DFT results

DFT (r2SCAN) predicts that Ba2InSbO6 (Fm-3m) has a net magnetic moment of 0.00 μB per formula unit.
DFT (r2SCAN) gives Au3La3Sb4 (I-43d) a net magnetic moment of 0.00 μB per formula unit.
DFT (PBEsol) gives ZrTiCoSi2 (I-4m2) (remark: another spin order may be lower) a net magnetic moment of 1.05 μB per formula unit.
DFT (r2SCAN) gives Zn2PtNi5 (I4/mmm) a net magnetic moment of 2.82 μB per formula unit.
r²SCAN+rVV10 predicts that VSnYS5 (P21) has a net magnetic moment of 0.00 μB per formula unit.
r²SCAN+rVV10 predicts that calcium thiocyanate (Ca(SCN)2) (C2/c) has a net magnetic moment of 0.00 μB per formula unit.
LDA+SOC gives FeCuSb (P4/nmm) a net magnetic moment of 1.93 μB per formula unit.
r²SCAN+U predicts that V3MgO8 (C2/m) (remark: the magnetic order is undecided) has a net magnetic moment of 1.00 μB per formula unit.